Computed values

crystal	space group	functional	remark	magnetic moment [μB/formula unit]
CeO₈Sn₃	No. 13	r2SCAN	-	0.00
HfCrN2	P-3m1	LDA	another spin order may be lower	2.34
MnAs	F-43m	LDA	-	2.62
MoP	No. 194	PBEsol	-	0.00
Cl₇Cu₂Sr₂	No. 12	r²SCAN+rVV10	-	1.00
L12 HfRh₃	-	PBE	-	0.00
Bi₂CTi₂	No. 164	r²SCAN+rVV10	-	0.00
Am4OBr6	P63mc	r²SCAN+rVV10	-	28.00
RhCo7	P-6m2	r2SCAN	-	13.42
La2AlSb4	P-4m2	r²SCAN+rVV10	-	0.00
B₆SiTa₂Ti₂	No. 187	r2SCAN	-	0.00
NbO₃Ti₂	No. 189	r2SCAN	-	0.00
Sr3Al2O6	P1	HSE06	-	0.00
Ni2TaGa	Fm-3m	PBE	-	0.00
ZrFe2Pd9	P4/mmm	TASK	another spin order may be lower	9.05
AlH₈Na₂Pu	No. 10	r2SCAN	-	0.00
AsTe₃Zr₃	No. 156	r²SCAN+rVV10	-	0.00
NbSSe	No. 186	r²SCAN+rVV10	the magnetic order is undecided	0.85
Li6TaSe4Br3	R3	r2SCAN	-	0.00
Ge₅Nb	No. 2	r2SCAN	-	0.00
MnO₈Ta₃	No. 8	HISS	not the ground state	5.23
Al₂AsIr₃KPd₂SbZr₂	No. 156	r2SCAN	-	0.00
AuBiO₂Pb	No. 63	r²SCAN+rVV10	-	0.00
CaN₂Sn	No. 166	HSEsol	-	0.00
AsGa₃InSb₃	No. 186	r²SCAN+rVV10	-	0.00
STe₃V₂	No. 164	rVV10	another spin order may be lower	1.58
GaAlS2	C2/c	r2SCAN	-	0.00
CaMnN₂	No. 122	PBEsol	-	0.00
CoF₆Fe	No. 10	r²SCAN+U	-	0.00
Ni₁₂Sc₃V	No. 123	r2SCAN	-	1.02
Hf2TiCrN4	P2/m	r2SCAN	another spin order may be lower	2.00
Al₄Co₄TaTi	No. 65	HISS	another spin order may be lower	6.84